Computed values

[r2SCAN meta-GGA] LaNbRu2 in P4/mmm: electrons per atom (filled shells, La 5d) = 2.3, band centre from the Fermi level (filled shells, La 5d) = -2.11 eV, electrons per atom (filled shells, La 4f) = 0.3, band centre from the Fermi level (filled shells, La 4f) = -1.33 eV, electrons per atom (filled shells, Nb 4d) = 3.9, band centre from the Fermi level (filled shells, Nb 4d) = -3.17 eV